{"formula": "NaLaAg2Zn2", "sg": "Cm", "xc": "DFT-PBEsol", "unit-cell volume [Å³]": 255.4, "number of atoms in the cell": 12, "volume per atom [Å³]": 21.28}
{"formula": "SnPt2YP", "sg": "P4/nmm, #129", "xc": "DFT-r2SCAN", "volume of the unit cell [Å³]": 195.4, "number of atoms in the cell": 10}
{"formula": "Li3Fe3OF7", "sg": "Cc", "xc": "PBE+U", "cell volume V (56 atoms) [Å³]": 653.5}
{"formula": "NiCo2RuSi8", "sg": "Cm, #8", "xc": "DFT-PBE", "unit cell volume [Å³]": 324.0, "number of formula units Z": 2}
{"formula": "C24H16Cd2N14O6", "sg": "P-1, #2", "xc": "r²SCAN+rVV10", "unit cell volume [Å³]": 653.5, "number of atoms in the cell": 62}
{"formula": "LiCaPO4", "sg": "P31c", "xc": "DFT-r2SCAN", "cell volume (42 atoms) [Å³]": 485.5}
{"formula": "GeMoCS", "sg": "P-6m2", "xc": "DFT-PBE", "volume of the unit cell [Å³]": 105.4, "number of formula units Z": 2}
{"formula": "MoTa", "sg": "Pm-3m, #221", "xc": "DFT-r2SCAN", "cell volume V (2 atoms) [Å³]": 33.24}